Sr2YAlO5 (Pbcm) was studied in r²SCAN, where its unit cell volume (36 atoms) equals 486.0 Å³.